Mn4Ni4PtSn [R-3m]
functional: r2SCAN
unit cell volume (hexagonal axes): 405.6 Å³
number of formula units Z: 3
volume per atom: 13.52 Å³

O7RuSr3Zr [I4mm]
functional: PBE
unit cell volume (24 atoms): 345.7 Å³

AgCs2S4V [Fddd]
functional: r2SCAN
unit cell volume (Z = 8): 2026 Å³

NNbSiW [Pmm2]
functional: PBEsol
unit cell volume: 52.10 Å³
number of atoms in the cell: 4

CrMo8 [I4/mmm]
functional: PET-OMAD-S (machine-learned potential)
unit cell volume: 268.4 Å³
number of formula units Z: 2

AlGaP2 [P-4m2]
functional: PBE
unit cell volume: 83.44 Å³
number of formula units Z: 1

CaAg2Te2 [P-3m1]
functional: vdW-DF3-opt2
unit cell volume: 135.4 Å³
number of formula units Z: 1
volume per atom: 27.09 Å³

Al3NiPt2 [P4/mmm]
functional: SevenNet-0 (machine-learned potential)
remark: doubtful: it relaxed to a cell whose proportions differ from the given one's by over 8%
unit cell volume: 82.68 Å³
number of atoms in the cell: 6
volume per atom: 13.78 Å³

Cd [Fm-3m]
functional: PET-OMat-S (machine-learned potential)
unit cell volume: 90.63 Å³
number of atoms in the cell: 4

ordered GaTe0.25Se0.75 [P3m1]
functional: PBE+D3(BJ)
unit cell volume (16 atoms): 414.7 Å³

ordered Mg0.4Zn0.6Te [I4/mmm]
functional: r2SCAN+D3(BJ)-ATM
unit cell volume: 486.3 Å³
number of atoms in the cell: 20

CdCl2H4I2O [C2/m]
functional: r2SCAN+rVV10
unit cell volume (Z = 4): 875.2 Å³
volume per atom: 21.88 Å³

F6KSnTl [P3m1]
functional: SevenNet-0 (machine-learned potential)
unit cell volume: 157.1 Å³
number of atoms in the cell: 9
volume per atom: 17.46 Å³

AgPdSc [Cmcm]
functional: SevenNet-0 (machine-learned potential)
unit cell volume (12 atoms): 215.3 Å³

Cs2AgGdBr6 [Fm-3m]
functional: r2SCAN+rVV10
unit cell volume: 1406 Å³
number of atoms in the cell: 40

IrMgNbZn [F-43m]
functional: SevenNet-0 (machine-learned potential)
unit cell volume (16 atoms): 259.2 Å³

Nb3Sc2Si3 [Amm2]
functional: r2SCAN
unit cell volume (Z = 4): 553.9 Å³
volume per atom: 17.31 Å³

MgPo [P6_3mc]
functional: HSEsol
unit cell volume: 288.6 Å³
number of formula units Z: 4

BrPSn [I4_1/a]
functional: r2SCAN+rVV10
unit cell volume: 1422 Å³
number of formula units Z: 16

BaSbSr [P4/nmm]
functional: PET-OMat-S (machine-learned potential)
unit cell volume: 248.7 Å³
number of formula units Z: 2

CuMnO6Ru [C2/c]
functional: r2SCAN+U
unit cell volume: 367.6 Å³
number of atoms in the cell: 36

O6Pb2ScTa [Amm2]
functional: LDA+U
unit cell volume: 264.2 Å³
number of atoms in the cell: 20

Cl4La3O4Y [I4mm]
functional: PBE
unit cell volume (24 atoms): 462.8 Å³

AuBaO2 [C2/m]
functional: mBEEF
unit cell volume: 189.6 Å³
number of atoms in the cell: 8